{"formula": "amorphous Si49Mg43Ti8 oxynitride with 23% N", "xc": "r²SCAN", "remark": "a learned potential made the glass", "formation energy [eV/atom]": -2.488}
{"formula": "a-Si0.75Mg0.16Sc0.09O1.283N0.341", "xc": "r²SCAN", "remark": "a learned potential made the glass", "formation energy [eV/atom]": -2.527}
{"formula": "amorphous 69.3SiO2·30.7La2O3", "xc": "r²SCAN", "remark": "a learned potential made the glass", "formation energy [eV/atom]": -3.326}
{"formula": "a-La0.56Si0.44O1.047N0.449", "xc": "r²SCAN", "remark": "a learned potential made the glass", "formation energy [eV/atom]": -2.799}
{"formula": "a-Mg0.53Si0.47O1.362N0.072", "xc": "r²SCAN", "remark": "a learned potential made the glass", "formation energy [eV/atom]": -2.818}
{"formula": "a-Si19As22S59", "xc": "r2SCAN+D3", "remark": "a learned potential made the glass", "formation energy [eV/atom]": -0.403}
{"formula": "a-Si0.64Al0.28Ti0.08O1.544N0.211", "xc": "r²SCAN", "remark": "a learned potential made the glass", "formation energy [eV/atom]": -2.711}